Formula, Space group, Method, Remark, Result
SrCaLa2Pt8, No. 12, vdW-DF2, -, volume of the conventional unit cell (24 atoms) 602.2 Å³; volume per atom 25.09 Å³
CsGeSbCl6, No. 146, r2SCAN+rVV10, -, "unit cell volume (hexagonal axes, 27 atoms) 942.0 Å³"
HfPdNiAl, No. 164, PBEsol, -, unit cell volume 122.7 Å³; number of formula units Z 2
MgZnO2, No. 123, r2SCAN, -, volume of the conventional unit cell 38.09 Å³; number of atoms in the cell 4
In3Al2NSb4, No. 160, PBE, -, unit cell volume (hexagonal axes) 904.6 Å³; number of formula units Z 3; volume per atom 30.15 Å³
Y4ScS4, I4/m, PBEsol, -, unit cell volume (18 atoms) 384.0 Å³
Mg7Ag, No. 12, r2SCAN, -, unit-cell volume (Z = 2) 338.6 Å³
V2CrIr2CuGa2, No. 115, PBEsol, -, unit-cell volume 105.0 Å³; number of formula units Z 1
TaIrO4, Pmn21, SevenNet-0 (machine-learned potential), -, volume of the unit cell 140.3 Å³; number of atoms in the cell 12
K3YIr2Te6, No. 12, r2SCAN+rVV10, -, unit-cell volume (24 atoms) 722.2 Å³
K2N2F, No. 12, r2SCAN, doubtful: two programs disagree under PBEsol, unit cell volume 182.8 Å³; number of atoms in the cell 10
Ti2Ru3RhAl2, No. 119, HSE06, -, volume of the conventional unit cell (16 atoms) 218.5 Å³
TmSc, P-6m2, MACE-MPA-0 (machine-learned potential), -, volume of the conventional unit cell (Z = 1) 54.64 Å³
Ti3VC2N2, No. 99, SCAN, -, unit cell volume (Z = 1) 76.00 Å³; volume per atom 9.500 Å³
YNi2Zn, No. 225, r2SCAN, -, volume of the conventional unit cell 243.5 Å³; number of atoms in the cell 16
BaCu2Sb2, No. 129, r2SCAN, -, unit cell volume 236.0 Å³; number of formula units Z 2